First-principles data

DFT (r2SCAN) gives ZnSiS3 [P42/mnm, No. 136] (temperature: 300) a r2SCAN-BTE phonon thermal conductivity at room temperature, maximised over all directions of 7.56 W/(m·K), a lattice contribution to the thermal conductivity at room temperature (directional average, single isotope per element, r2SCAN + BTE) of 7.29 W/(m·K), a 4-phonon to total scattering rate ratio for heat-carrying modes (phonon BTE, r2SCAN, 300 K) of 11.3 %, a phonon mean-free-path at a normalised accumulated thermal conductivity of 0.5 at room temperature (Peierls–Boltzmann equation, r²SCAN) of 131.2 nm, a lattice thermal conductivity along the a axis at room temperature from the Boltzmann transport equation with r2SCAN of 6.87 W/(m·K) and a lattice thermal conductivity along the b axis at room temperature (BTE, r2SCAN) of 6.87 W/(m·K). DFT (r2SCAN) gives BaPd3Si2 [C2/m] a σ_abs/V for a small spherical nanoparticle in water at λ = 400–700 nm of 28 μm²/μm³ and a σ_abs/V for a small spherical nanoparticle in water at λ = 700–1350 nm of 5.3 μm²/μm³. DFT (r2SCAN) gives Sr2ThF8 [I4/mmm, No. 139] a shortest Th–F distance of 2.34 angstrom and a shortest Sr–F distance of 2.51 angstrom. r2SCAN+rVV10 gives Ba2SiSe4 [Ama2, No. 40] a number of electrons in occupied 5p states per Ba atom of 6.0, an occupied Ba 5p band center relative to the valence band maximum of -12.14 eV, a number of electrons in occupied 3p states per Si atom of 2.3, a number of electrons in occupied 4p states per Se atom of 5.0 and an occupied Se 4p band center relative to the valence band maximum of -1.41 eV.